Computed values

| compound | symmetry | functional | highest polar longitudinal frequency [cm-1] |
|---|---|---|---|
| Hg<sub>3</sub>AsS<sub>4</sub>Cl | P6<sub>3</sub>mc | DFT (r2SCAN) | 383 |
| MnC6H2O4N2·2H2O | P-1 | r²SCAN+rVV10 and HSE06 | 3443 |
| AgZnAsO<sub>4</sub> | I-4 | DFT (r2SCAN) | 865 |
| BiS2 | C2/m | r²SCAN and r²SCAN+rVV10 | 300 |
| Lu<sub>2</sub>Si<sub>2</sub>O<sub>7</sub> | P2<sub>1</sub>/c | DFT (r2SCAN) | 1177 |
| Ba<sub>5</sub>P<sub>2</sub>O<sub>2</sub> | Ima2 | r²SCAN and r²SCAN+rVV10 | 392 |
| Tl3VO4 | Imm2 | DFT (r2SCAN) | 845 |
| ordered Ga<sub>1.75</sub>Al<sub>0.25</sub>O<sub>3</sub> | P-1 | DFT (r2SCAN) | 805 |